Simulation summary

| Formula | Symmetry | Functional | Remark | Result |
|---|---|---|---|---|
| Cu2Co | P-3m1 | PBEsol+SOC | - | total spin moment per formula unit 1.45 μB |
| orthorhombic La$_{2}$AlSi | Amm2 | r²SCAN | - | magnetic moment 0.00 μB/formula unit |
| trigonal Sr$_{6}$N$_{3}$I$_{2}$Br | P$\bar{3}$m1 | r²SCAN | - | magnetic moment 0.00 μB/formula unit |
| orthorhombic Ta$_{3}$B | Cmcm | r²SCAN | - | total spin moment per formula unit 0.00 μB |
| tetragonal NbMn$_{10}$Bi$_{5}$ | I422 | PBE | another spin order may be lower | net moment 33.33 μB/formula unit |
| Hf12TlPbGe4C6 | P3 | r²SCAN | - | total spin moment 0.00 μB/formula unit |
| TiVFe2 | P4/mmm | rSCAN | doubtful; another spin order may be lower | magnetic moment 0.92 μB/formula unit |
| trigonal MgCo$_{2}$Zn$_{7}$O$_{10}$ | P3m1 | r²SCAN | another spin order may be lower | magnetic moment 6.04 μB/formula unit |
| trigonal RePtSe$_{2}$Te$_{2}$ | P$\bar{3}$m1 | PBEsol+SOC | doubtful: the run may have ended in a false, metastable or unconverged electronic or spin state; another spin order may be lower | total magnetic moment 0.64 μB/formula unit |
| triclinic Ba$_{3}$AgFeS$_{5}$ | P$\bar{1}$ | r²SCAN+rVV10 | - | net moment 0.00 μB/formula unit |
| orthorhombic K$_{2}$NaMnP$_{2}$ | Ibam | PBE | - | magnetic moment 0.00 μB per formula unit |
| cubic Mn$_{5}$PdS$_{8}$ | F$\bar{4}$3m | r²SCAN | - | magnetic moment per formula unit 9.02 μB |
| cubic Rh$_{3}$Zn | Pm$\bar{3}$m | r²SCAN | - | net magnetic moment 0.00 μB/formula unit |
| V2N | P-3m1 | r²SCAN | - | magnetic moment 0.00 μB per formula unit |
| orthorhombic Rb$_{2}$NaU$_{2}$O$_{7}$ | Cmcm | r²SCAN+U | - | net magnetic moment per formula unit 1.00 μB |
| LiMo3O4(PO4)3 | P-1 | r²SCAN+U | - | total magnetic moment 0.00 μB/formula unit |